Simulation summary

Compound	Symmetry	Method	Magnetic anisotropy energy [meV per magnetic atom]
AgFe(SeO4)2	C2/m, #12	r2SCAN + SOC	0.19
Pb2Mn2O5	Pnma, #62	r2SCAN + SOC	0.099
Sr2MnWO6	C2/m	r2SCAN + SOC	0.011
V6CrCo	Pm-3, #200	r2SCAN + SOC	0.013